| compound | symmetry | theory | epitaxial strain on 4H-SiC(0001) at the optimal symmetry-conserving lattice match [%] | minimal coincident interface area (MCIA) with 4H-SiC(0001) at 2% tolerance [Å²] | ε_misfit on 4H-SiC(0001) (best simple match with symmetry retained) [%] | epitaxial strain on 4H-SiC(0001) at the optimal simple lattice match [%] |
|---|---|---|---|---|---|---|
| TiTa2GeCN | P6_3mc, #186 | DFT (r2SCAN) | 0.9 | 8 | 0.9 | 0.9 |